Cr2AlC/4H-SiC(000-1) interface
functional: r2SCAN with HSE06 band edges
remark: this method failed its lab check
electron barrier height: 2.34 eV
hole barrier height: 0.80 eV

P6/mmm YGa2(10-11) on F-43m CdTe(110)
functional: r2SCAN+rVV10 with HSE06 band edges
remark: this method failed a lab check: a barrier's change between two metals on one substrate
electron barrier height: 0.10 eV
hole barrier height: 1.19 eV

Sc5Si3/Si(110) interface, with segregated Se
functional: r2SCAN with HSE06 band edges
remark: this method failed its lab check
electron barrier height: 0.24 eV
hole barrier height: 0.88 eV

Co(0001)/LaInO3(100)
functional: r2SCAN+rVV10 with HSE06 band edges
electron barrier height: 1.61 eV

cubic TiW(100) [bcc (100)] contact on tetragonal Ca4Sb2O(001)
functional: r2SCAN+rVV10 with HSE06 band edges
remark: this method failed a lab check: a barrier's change between two metals on one substrate
electron barrier height: -0.138 eV
hole barrier height: 1.50 eV

Nb3Ir/O-terminated diamond(111) interface
functional: r2SCAN with HSE06 band edges
remark: this method failed its lab check
electron barrier height: 3.44 eV
hole barrier height: 1.85 eV

cubic BaMoO3(100) contact on cubic KMgF3(100), fit 2
functional: r2SCAN+rVV10 with HSE06 band edges
remark: this method failed a lab check: a barrier's change between two metals on one substrate
electron barrier height: 3.24 eV
hole barrier height: 6.56 eV

CsCl-type NdHg(100) contact on rhombohedral YOF(0001)
functional: r2SCAN+rVV10 with HSE06 band edges
remark: this method failed a lab check: a barrier's change between two metals on one substrate; 4f levels left out
electron barrier height: 1.20 eV
hole barrier height: 5.46 eV

bcc Na(110) contact on orthorhombic MgSiN2(010)
functional: r2SCAN+rVV10 with HSE06 band edges
remark: this method failed a lab check: a barrier's change between two metals on one substrate
electron barrier height: 2.46 eV
hole barrier height: 3.13 eV

C49 ZrSi2(010) contact on tetragonal AlInAs2(001) [zincblende (100)]
functional: r2SCAN+rVV10 with HSE06 band edges
remark: this method failed a lab check: a barrier's change between two metals on one substrate
electron barrier height: 0.559 eV
hole barrier height: 0.839 eV

Td-WTe2(001) contact on trigonal MgI2(0001)
functional: r2SCAN+rVV10 with HSE06 band edges
remark: this method failed a lab check: a barrier's change between two metals on one substrate
electron barrier height: 2.09 eV
hole barrier height: 2.05 eV

Ru2Si/CdZnTe2(001) interface
functional: r2SCAN with HSE06 band edges
remark: this method failed a lab check: a barrier's change between two contacts on one III–V crystal; this method failed a lab check: a barrier's change between two nitrides or other such compounds on Si or Ge
electron barrier height: 0.73 eV
hole barrier height: 0.75 eV

amorphous Si0.7Zn0.3O1.7 on monolayer WS2
functional: r2SCAN with hybrid band edges
remark: a learned potential made the glass; this method failed its lab check
conduction band offset (Si0.7Zn0.3O1.7 relative to WS2): 1.746 eV
valence band offset (WS2 relative to Si0.7Zn0.3O1.7): 3.765 eV

YS/InAs(110) interface
functional: r2SCAN with HSE06 band edges
remark: this method failed its lab check
electron barrier height: -0.32 eV
hole barrier height: 0.57 eV

TiAl(101)/ZnO(11−20)
functional: r2SCAN+rVV10 with HSE06 band edges
electron barrier height: -0.13 eV

CuAu(101) on Al-ended LiAlO2(101) (γ-LiAlO2 structure)
functional: r2SCAN+rVV10 with HSE06 band edges
electron barrier height: 3.50 eV